| Crystal | Space group | Theory | Remark | Total magnetic moment per formula unit [μB] |
|---|---|---|---|---|
| SrHf3Sn5 | P6/mmm | r2SCAN meta-GGA | - | 0.00 |
| PbCaFeBiO6 | F-43m | RPBE | another spin order may be lower | 2.97 |
| Mn2FeReO6 | P21/c | r2SCAN meta-GGA | - | 3.0 |
| Pb4HfTi3O12 | I4mm | r2SCAN meta-GGA | - | 0.00 |
| Ti2PtAl3 | P63/mmc | PBEsol+SOC | doubtful | 0.24 |
| V3O7(OH) | P21/m | r2SCAN+U | - | 0.00 |
| Ba4CaMn2MoO12 | R3m | r2SCAN+U | - | 0.00 |
| LiAgTiF6 | P321 | r2SCAN meta-GGA | - | 0.00 |
| LiMg7V15AsO32 | P1 | r2SCAN+U | - | 1.00 |
| vanadium(IV) selenide | P-3m1 | r2SCAN+D3(BJ) | - | 1.07 |
| Sr3CaO4 | Pm-3m | r2SCAN+rVV10 | - | 0.00 |
| Mn2Co2SiGe | P-6m2 | vdW-DF2 | another spin order may be lower | 4.87 |
| CoAl2 | P-3m1 | r2SCAN meta-GGA | other calculations of this phase find no net moment | 0.82 |
| CoBeB | I4mm | r2SCAN meta-GGA | the magnetic order is undecided | 0.19 |
| AgPd5Se8 | F-43m | r2SCAN meta-GGA | - | 0.00 |
| thorium nitride fluoride | Pnma | HSE06 hybrid DFT | - | 0.00 |
| KYb(CO3)2 | C2/c | r2SCAN meta-GGA | - | 1.0 |
| MgZr5V4F30 | P-1 | r2SCAN+U | - | 0.00 |
| MgCo7O8 | P3m1 | LDA+U | not the ground state | 21.00 |
| MgTiCoPt | F-43m | r2SCAN meta-GGA | - | 0.00 |
| TaRu3C | Pm-3m | r2SCAN meta-GGA | - | 0.00 |
| Zr5AuSb3 | P63/mcm | r2SCAN meta-GGA | - | 0.00 |
| Y2CuAl3 | P3m1 | DFT-LDA | - | 0.00 |
| Tl24Mg3ZnCl32 | Pm-3m | HSEsol | - | 0.00 |